According to r2SCAN shifted to the HSE06 gap, La2YInO6 [P21/c] has a refractive index at 589 nm nearly normal to the ab plane of 2.01, a refractive index n_b at 589 nm of 2.05 and a refractive index at 589 nm for light polarized at 5° to a of 2.06. According to r2SCAN+rVV10 shifted to the HSE06 gap, C10H16O5 [P1, #1] has a refractive index at 589 nm for light polarized at 33° to a of 1.56, a n (λ = 589 nm, E at 42° to c) of 1.58 and a n (λ = 589 nm, E at 49° to c) of 1.60. At the r2SCAN+rVV10 shifted to the HSE06 gap level, Br5 Cd1 Li1 Rb2 [Cmc2_1, #36] shows a refractive index at 589 nm for light polarized along a of 1.80, a refractive index n_b at 589 nm of 1.81 and a RI at 589 nm (along c) of 1.78. At the r2SCAN+U shifted to the HSE06 gap level, Cd1 Cr1 F5 [C2/c, #15] shows a RI at 589 nm (along c) of 1.51, a refractive index n_b at 589 nm of 1.54 and a n(589 nm) for E ⊥ bc of 1.56.